DFT results

Calculations on a Se-on-S antisite (SeS) in ordered Sc$_{2}$Se$_{0.5}$S$_{2.5}$ (#12) (4i site at (0.34, 0, 0.67), under the growth conditions most favorable for the defect) with r²SCAN with HSE06 band edges (remark: further charges may be stable) yield a ΔH$_{f}$ (E$_{F}$ = E$_{VBM}$ + E$_{g}$/2) of -0.05 eV. Calculations on N on S's site in β-GeS2 (P21/c) (site 4e at 0.07 0.17 0.6, in the growth that favours it most) with r²SCAN+rVV10 with HSE06 band edges yield a ΔH$_{f}$ (E$_{F}$ = E$_{VBM}$ + E$_{g}$/2) of 2.53 eV.